Calculated properties

r²SCAN+rVV10 run on Al₂GaTe₃ [C2/m, monoclinic] finished: theoretical smallest valence-to-conduction band separation at the same k-point = 1.72 eV, theoretical E_gap with SO coupling = 1.57 eV
HSE run on PtTiSe4 [P2/m] finished: theoretical smallest valence-to-conduction band separation at the same k-point = 0.63 eV, theoretical E_gap with SO coupling = 0.37 eV, theoretical direct band gap with SOC = 0.51 eV
HSE run on AgAl₂CuO₄ [R3̄m, rhombohedral] finished: theoretical smallest valence-to-conduction band separation at the same k-point = 3.38 eV, theoretical E_gap with SO coupling = 2.40 eV
HSE run on F₅LiW [C2/c, monoclinic] finished: theoretical smallest valence-to-conduction band separation at the same k-point = 2.54 eV
r²SCAN+rVV10 run on CI₂Y₂ [P3̄m1, trigonal] finished: theoretical smallest valence-to-conduction band separation at the same k-point = 1.16 eV, theoretical E_gap with SO coupling = 0.52 eV
HSE run on CO₃Ra [Pnma, orthorhombic] finished: theoretical smallest valence-to-conduction band separation at the same k-point = 6.23 eV, theoretical E_gap with SO coupling = 6.23 eV, theoretical direct band gap with SOC = 6.23 eV
HSE run on ZnSbO3F [Immm] finished: theoretical smallest valence-to-conduction band separation at the same k-point = 3.08 eV, theoretical E_gap with SO coupling = 3.09 eV
HSE run on TlSn2VCl8 [P-1] finished: theoretical smallest valence-to-conduction band separation at the same k-point = 2.48 eV, theoretical E_gap with SO coupling = 2.38 eV
r²SCAN run on antifluorite Li₂Se finished: theoretical smallest valence-to-conduction band separation at the same k-point = 4.10 eV
HSE run on As₄Cs₈KSb₄YZr₃ [C2, monoclinic] finished: theoretical smallest valence-to-conduction band separation at the same k-point = 1.16 eV, theoretical E_gap with SO coupling = 1.14 eV
r²SCAN run on reidite (O₄SiZr) finished: theoretical smallest valence-to-conduction band separation at the same k-point = 4.83 eV
HSE run on SnTe2 [I-42d] finished: theoretical smallest valence-to-conduction band separation at the same k-point = 1.42 eV, theoretical E_gap with SO coupling = 0.74 eV, theoretical direct band gap with SOC = 1.04 eV